DFT results

- Sc4AsS3 [I4/mmm]: r²SCAN average volume per atom 18.5 Å³ per atom